Q: What does optPBE-vdW give for tetragonal Mo2Ge3 (I4/mmm)?
A: The unit cell volume is 156.2 Å³, the number of formula units Z is 2 and the volume per atom is 15.62 Å³.

Q: What does r²SCAN+D3(BJ) give for triclinic Cd2CuAs2O8 (P-1)?
A: The unit cell volume (13 atoms) is 174.0 Å³.

Q: What does r²SCAN+rVV10 give for rhombohedral Cr3AlMn2Se8 (R-3m)?
A: The unit cell volume (hexagonal axes) is 899.2 Å³ and the number of formula units Z is 3.

Task: estimate the DFT (PBEsol) result for tetragonal PbTiO3 (P4mm).
Answer: unit cell volume (Z = 1) 62.91 Å³

Q: What does r2SCAN meta-GGA give for NaGeH3 (R3m)?
A: The unit cell volume (hexagonal axes) is 221.4 Å³ and the number of atoms in the cell is 15.

Task: estimate the MACE-MPA-0 (machine-learned potential) result for hexagonal Cu6RhIr (P-6m2).
Answer: unit cell volume (Z = 1) 101.2 Å³

Task: estimate the DFT (PBEsol) result for monoclinic Al4InSb5 (Cm).
Answer: unit cell volume 606.7 Å³ and number of formula units Z 2

Task: estimate the r²SCAN+rVV10 result for rhombohedral Ga2CaAs2 (R-3m).
Answer: unit cell volume (hexagonal axes, 15 atoms) 339.6 Å³

Task: estimate the PET-OMat-S (machine-learned potential) result for L10 PdNi.
Answer: unit cell volume (Z = 1) 26.35 Å³

Task: estimate the DFT-LDA result for orthorhombic SnNa2Br4 (Cmmm).
Answer: unit cell volume (Z = 2) 392.8 Å³ and volume per atom 28.06 Å³

Task: estimate the r2SCAN meta-GGA result for monoclinic Fe2Zn3SiS8 (P21).
Answer: unit cell volume 572.9 Å³ and number of atoms in the cell 28

Q: What does PBE+D3 give for beta-GaS (P63/mmc)?
A: The unit cell volume is 172.4 Å³, the number of formula units Z is 4 and the volume per atom is 21.55 Å³.

Task: estimate the PBE+U result for trigonal Cu3CsO2 (P-3m1).
Answer: unit cell volume (6 atoms) 133.7 Å³

Q: What does r²SCAN+SOC give for cubic InZnY2 (Fm-3m)?
A: The unit cell volume is 395.2 Å³ and the number of formula units Z is 4.

Q: What does HSE06 hybrid DFT give for tetragonal K2ClBr (P4/mmm)?
A: The unit cell volume (4 atoms) is 138.6 Å³.

Task: estimate the r2SCAN meta-GGA result for monoclinic SnCs6O (C2/m).
Answer: unit cell volume (32 atoms) 1977 Å³

Q: What does MACE-MPA-0 (machine-learned potential) give for orthorhombic Cs4Cu2PBi (Amm2)?
A: The unit cell volume is 616.0 Å³ and the number of formula units Z is 2.

Task: estimate the HISS+SOC result for monoclinic SnHgAgCuSe2Te2 (C2).
Answer: unit cell volume (16 atoms) 461.2 Å³ and volume per atom 28.82 Å³

Q: What does rev-vdW-DF2 give for trigonal Ga5In3Se5S3 (P3m1)?
A: The unit cell volume is 407.7 Å³, the number of atoms in the cell is 16 and the volume per atom is 25.48 Å³.

Q: What does BEEF-vdW give for monoclinic Al3In5As8 (Cm)?
A: The unit cell volume is 880.5 Å³ and the number of formula units Z is 2.

Task: estimate the r2SCAN meta-GGA result for tetragonal HgSr23Si8O40 (P4).
Answer: unit cell volume (72 atoms) 1030 Å³ and volume per atom 14.31 Å³

Q: What does r2SCAN meta-GGA give for tetragonal Al5GaTi2Ge (I-4m2)?
A: The unit cell volume (36 atoms) is 571.7 Å³.

Q: What does PBE+D3(BJ) give for trigonal Bi2SbS3 (P3m1)?
A: The unit cell volume (Z = 2) is 310.3 Å³.

Q: What does DFT (PBEsol) give for hexagonal SnInSb (P63mc)?
A: The unit cell volume (Z = 2) is 172.9 Å³.

Q: What does PET-OMAD-S (machine-learned potential) give for trigonal AlGaAs2 (P3m1)?
A: The unit cell volume is 91.32 Å³, the number of formula units Z is 1 and the volume per atom is 22.83 Å³.

Task: estimate the LAK result for orthorhombic BiAlTe (Pnma).
Answer: unit cell volume (12 atoms) 429.4 Å³

Task: estimate the r2SCAN meta-GGA result for cubic Ga4Ir4Sr3 (I-43m).
Answer: unit cell volume 465.7 Å³, number of formula units Z 2 and volume per atom 21.17 Å³

Q: What does HSE06 hybrid DFT give for Cs6MgGe8 (Fmm2)?
A: The unit cell volume is 6912 Å³ and the number of atoms in the cell is 180.

Task: estimate the DFT (PBEsol) result for Sc6IrSb2 (P-62m).
Answer: unit cell volume (Z = 1) 194.6 Å³

Q: What does r2SCAN meta-GGA give for Pd5Zn (P-62m)?
A: The unit cell volume is 88.20 Å³ and the number of atoms in the cell is 6.

Q: What does PET-OMAD-S (machine-learned potential) give for trigonal Zn2CaAs2 (P-3m1)?
A: The unit cell volume is 101.8 Å³ and the number of atoms in the cell is 5.

Q: What does DFT (PBEsol) give for SrLaPd4As4 (Cmmm)?
A: The unit cell volume is 384.2 Å³, the number of formula units Z is 2 and the volume per atom is 19.21 Å³.